First-principles data

[DFT (PBEsol)] CaScPt2 in #38: unit cell volume = 159.3 Å³, number of formula units Z = 2
[r2SCAN meta-GGA] hematite (Fe2O3): volume of the unit cell (hexagonal axes, 30 atoms) = 309.4 Å³
[DFT (PBEsol)] Co2AlSi2 in #164: volume of the conventional unit cell = 60.20 Å³, number of atoms in the cell = 5
[r2SCAN meta-GGA] hexagonal close-packed Mg: cell volume = 45.15 Å³, number of atoms in the cell = 2
[DFT (PBEsol)] YMnFeSi2 in #22: volume of the unit cell = 889.3 Å³, number of formula units Z = 12
[r2SCAN+rVV10] ordered CdTe0.8Se0.2 in #160: unit cell volume (hexagonal axes, 30 atoms) = 999.3 Å³
[r2SCAN meta-GGA] SrZnNBr in #166: cell volume V (hexagonal axes, 24 atoms) = 452.5 Å³
[r2SCAN meta-GGA] MgLa2TiO6 in #12: cell volume = 243.1 Å³, number of formula units Z = 2
[r2SCAN+rVV10] Hg5Al2Te8 in I-4m2: volume of the conventional unit cell (Z = 2) = 994.5 Å³, volume per atom = 33.15 Å³
[rev-vdW-DF2] Pt2TlBi in #187: cell volume V (Z = 1) = 89.76 Å³
[SevenNet-l3i5 (machine-learned potential)] AlTaO4 in #36: unit-cell volume (Z = 4) = 293.5 Å³
[DFT (PBEsol)] CdHg2ZnS4 in P1: unit cell volume = 377.5 Å³, number of atoms in the cell = 16
[HSE06 hybrid DFT] Cu3Hg2Ga3Ge4Te16 in P-4: cell volume = 880.9 Å³, number of atoms in the cell = 28
[DFT (PBE)] Li5Pt2 in #65: conventional cell volume = 200.3 Å³, number of atoms in the cell = 14, volume per atom = 14.31 Å³
[r2SCAN+rVV10] YScSb in P4/nmm: conventional cell volume (6 atoms) = 152.6 Å³
[r2SCAN meta-GGA] Zr4C2As in Cmcm: unit-cell volume = 455.6 Å³, number of formula units Z = 4, volume per atom = 16.27 Å³
[r2SCAN meta-GGA] LaScSi in #139: cell volume V = 308.4 Å³, number of atoms in the cell = 12
[r2SCAN meta-GGA] TlPuHF6 in #1: unit cell volume = 150.2 Å³, number of atoms in the cell = 9, volume per atom = 16.69 Å³
[r2SCANh] Ca3Sb2 in #164: unit cell volume = 170.0 Å³, number of formula units Z = 1
[HSE06 hybrid DFT] CsCuBr3 in #139: unit-cell volume (20 atoms) = 662.6 Å³
[r2SCAN meta-GGA] Y2Sc2InN5 in #71: conventional cell volume (20 atoms) = 260.9 Å³, volume per atom = 13.05 Å³
[r2SCAN+rVV10] LaTa2NbN6 in #2: unit cell volume (20 atoms) = 279.4 Å³, volume per atom = 13.97 Å³
[PET-OMat-S (machine-learned potential)] Ba2LaTaO6 in #25: unit cell volume (Z = 1) = 187.1 Å³
[r2SCAN+U+rVV10] CoTeO4 in Pnc2: volume of the unit cell (12 atoms) = 131.9 Å³